| formula | space group | method | theoretical smallest direct band-gap energy E_g,dir [eV] | theoretical band gap including spin-orbit coupling [eV] | theoretical smallest same-k valence-to-conduction gap with SOC [eV] |
|---|---|---|---|---|---|
| SrPb2S3 | Immm | HSE06 hybrid DFT | 2.08 | 1.35 | 1.35 |